Bi2AsTe2SI3 (10-13) (P3m1)
functional: r2SCAN+rVV10
remark: perhaps lowered by a distortion
specific surface energy: 0.4 J/m2

zinc-blende CdS (F-43m), (211) surface
functional: r2SCAN+rVV10
specific surface energy: 0.8 J/m2

Sr2IrNbO6 (010) (C2/m)
functional: DFT (r2SCAN)
specific surface energy: 1.6 J/m2

ilmenite-type MgMnO3 (0001)
functional: r2SCAN+U
specific surface energy: 1.1 J/m2

LiNb6Cl19 (Pmma), (101) surface
functional: r2SCAN+rVV10
remark: may be polar
specific surface energy: 0.2 J/m2

Ni3Ga3Ge2 (10-14) (R3m), spin polarisation off
functional: DFT (r2SCAN)
specific surface energy: 1.1 J/m2

LiZr3Co3SnBi2 (10-11) (P3m1), spin polarisation off
functional: r2SCAN+rVV10
remark: may be polar
specific surface energy: 1.9 J/m2

CsLiMoO4 (F-43m), (111) surface
functional: DFT (r2SCAN)
remark: may be polar
specific surface energy: 0.4 J/m2

InNb3O9 (Pc), (130) surface
functional: r2SCAN+rVV10
specific surface energy: 1.1 J/m2

Cu2SnSe2S (Cmc21), (001) surface
functional: r2SCAN+rVV10
specific surface energy: 0.4 J/m2

Rb2Sb4S7 (100) (P21/c)
functional: DFT (r2SCAN)
specific surface energy: 0.2 J/m2

Hf3Ru4In (R-3m), (01-18) surface
functional: DFT (r2SCAN)
specific surface energy: 2.4 J/m2

calcium pyroarsenate (100) (P41212)
functional: DFT (r2SCAN)
specific surface energy: 0.9 J/m2

SmMn6Sn6 (P6/mmm), (0001) surface
functional: DFT (r2SCAN)
specific surface energy: 0.9 J/m2

NiSb2O4 (110) (P42/mbc)
functional: r2SCAN+U
specific surface energy: 0.3 J/m2

Fe6Ga (10-1) (C2/m)
functional: DFT (r2SCAN)
specific surface energy: 2.5 J/m2